Calculated properties

* Cs3Rb3VI8 in R-3m: r2SCAN+U+rVV10 mean atomic volume 52.9 A^3/atom
* CaLaPd8B2 in P6/mmm, No. 191: r²SCAN mean atomic volume 16.4 A^3/atom
* 3R-MoSe2 in R3m: rVV10 mean atomic volume 21.3 A^3/atom
* PbSnS2 in Pmc2_1, No. 26: vdW-DF2 mean atomic volume 29.8 A^3/atom